{"formula": "Cs3PO4", "sg": "P21/m", "xc": "r²SCAN", "total magnetic moment per atom [μB/atom]": 0.00}
{"formula": "CaTaB4", "sg": "P6/mmm", "xc": "GGA-PBEsol", "total magnetic moment per atom [μB/atom]": 0.00}